crystal & space group & method & result \\
\hline
CuC$_{10}$N$_{2}$H$_{6}$I$_{4}$Br$_{2}$ & P$\bar{1}$ & r2SCAN+rVV10 & mean Bader charge (Cu) 0.93 e; mean Bader charge (C) 0.14 e; mean Bader charge (N) -1.32 e; mean Bader charge (H) 0.11 e; mean Bader charge (I) 0.19 e; mean Bader charge (Br) -0.56 e \\
Al$_{4}$RuSr & Pmma & r²SCAN & mean Bader charge (Sr) 1.31 e; mean Bader charge (Ru) -4.72 e; mean Bader charge (Al) 0.85 e \\